Simulation summary

- NaLi2SiF8 (P2/m): r2SCAN magnetic moment per formula unit 1.00 μB
- MnCr2SiSe6 (#146): MS-PBEl (remark: another spin order may be lower) magnetic moment 11.0 μB/formula unit
- Mn3FeSn2F12 (#5): PBEsol (remark: another spin order may be lower) net moment per formula unit 19.00 μB
- LuPdAl (#189): PBEsol net magnetic moment 0.00 μB/formula unit
- Ti2Cr2AlN3 (#186): PBE (remark: another spin order may be lower) magnetic moment per formula unit 3.83 μB
- RbN3 (#123): r2SCAN+rVV10 total spin moment per formula unit 0.00 μB
- K2NiAs2 (Immm): PBE net magnetic moment 0.00 μB per formula unit
- CoNi4Cu3 (#35): PBEsol (remark: another spin order may be lower) total magnetic moment 3.29 μB per formula unit
- VNi9Ga2 (#123): PBE net magnetic moment 0.01 μB per formula unit
- EuZnSn (#71): PBEsol (remark: another spin order may be lower) total magnetic moment per formula unit 7.06 μB
- LaAlO3 (#140): r2SCAN magnetic moment 0.00 μB/formula unit
- LaCo8Si5 (#140): r2SCAN total magnetic moment per formula unit 9.04 μB